Computed values

Calculations on cubic Ba-Cu compound BaCu2 in No. 227 with PET-OMAD-S (machine-learned potential) yield a VRH shear modulus G of 6.52 GPa, a Young's modulus E in the Hill approximation of 18.69 GPa, an elastic stiffness coefficient c11 of 56.08 GPa, an elastic stiffness coefficient c12 of 41.62 GPa, an elastic stiffness coefficient c44 of 6.09 GPa and a Poisson's ratio (Hill) of 0.433.
Calculations on trigonal calcium iridium rhodium oxide CaIrRhO6 in No. 162 with SevenNet-l3i5 (machine-learned potential) yield a VRH shear modulus G of 33.17 GPa, a Young's modulus E in the Hill approximation of 87.86 GPa, an elastic stiffness coefficient c11 of 166.0 GPa, an elastic stiffness coefficient c12 of 89.09 GPa, an elastic stiffness coefficient c13 of 56.00 GPa and an elastic stiffness coefficient c33 of 84.00 GPa.
Calculations on rhombohedral CuGaSeTe in No. 160 with PET-OMat-S (machine-learned potential) yield a VRH shear modulus G of 15.24 GPa, a Young's modulus E in the Hill approximation of 41.51 GPa, an elastic stiffness coefficient c11 of 74.04 GPa, an elastic stiffness coefficient c12 of 51.10 GPa, an elastic stiffness coefficient c13 of 29.90 GPa and an elastic stiffness coefficient c33 of 82.08 GPa.
With PET-OMAD-S (machine-learned potential), we obtain for Cd3Hg2Se5 in Imm2 a VRH shear modulus G of 14.39 GPa, a Young's modulus E in the Hill approximation of 39.45 GPa, a Poisson's ratio (Hill) of 0.371, a polycrystalline longitudinal elastic wave velocity vl of 3.251 km/s, a speed of sound (shear waves, polycrystal) of 1.474 km/s and a Debye temperature from elastic constants of 162.1 K.
With MACE-MPA-0 (machine-learned potential), we obtain for tetragonal Zr-Mg-In compound Zr2MgIn in No. 139 a VRH shear modulus G of 42.78 GPa, a Young's modulus E in the Hill approximation of 109.8 GPa, an elastic stiffness coefficient c11 of 126.7 GPa, an elastic stiffness coefficient c12 of 70.47 GPa, an elastic stiffness coefficient c13 of 69.17 GPa and an elastic stiffness coefficient c33 of 97.87 GPa.
Calculations on cubic Mn-Fe-Ru compound Mn3FeRu12 in No. 229 with MACE-MPA-0 (machine-learned potential) yield a VRH shear modulus G of 150.6 GPa, a Young's modulus E in the Hill approximation of 377.5 GPa, an elastic stiffness coefficient c11 of 400.2 GPa, an elastic stiffness coefficient c12 of 182.7 GPa, an elastic stiffness coefficient c44 of 187.3 GPa and a Poisson's ratio (Hill) of 0.253.
Calculations on rock-salt calcium selenide with PET-MAD-S 1.6 (machine-learned potential) yield a VRH shear modulus G of 34.92 GPa, a Young's modulus E in the Hill approximation of 85.35 GPa, an elastic stiffness coefficient c11 of 112.8 GPa, an elastic stiffness coefficient c12 of 20.33 GPa, an elastic stiffness coefficient c44 of 28.91 GPa and a Poisson's ratio (Hill) of 0.222.
With PET-MAD-S 1.6 (machine-learned potential), we obtain for hexagonal Pd-Bi compound Pd2Bi in No. 189 a VRH shear modulus G of 14.76 GPa, a Young's modulus E in the Hill approximation of 42.39 GPa, an elastic stiffness coefficient c11 of 152.9 GPa, an elastic stiffness coefficient c12 of 119.4 GPa, an elastic stiffness coefficient c13 of 94.84 GPa and an elastic stiffness coefficient c33 of 112.5 GPa.